First-principles data

C10H8CoN14 (C2/c); r²SCAN+rVV10; geometric thickness of one layer (without vdW radii): 9.60 Å; bulk interlayer spacing: 6.31 Å; minimum interatomic separation between neighbouring layers: 2.06 Å
Mn2Sb3O6Cl (P2/c, #13); r²SCAN+U+rVV10; geometric thickness of one layer (without vdW radii): 7.67 Å; bulk interlayer spacing: 9.84 Å; minimum interatomic separation between neighbouring layers: 3.28 Å
PtV2S6 (C2/m); r²SCAN+rVV10; geometric thickness of one layer (without vdW radii): 2.99 Å; bulk interlayer spacing: 5.44 Å; minimum interatomic separation between neighbouring layers: 3.33 Å
HfGeBr6 (C2/m, #12); r²SCAN+rVV10; geometric thickness of one layer (without vdW radii): 3.69 Å; bulk interlayer spacing: 5.75 Å; minimum interatomic separation between neighbouring layers: 3.87 Å
HfTaSe4 (C2/m); r²SCAN+rVV10; geometric thickness of one layer (without vdW radii): 3.22 Å; lattice strain on going from bulk to free-standing monolayer: 0.0 %; bulk interlayer spacing: 6.24 Å; minimum interatomic separation between neighbouring layers: 3.66 Å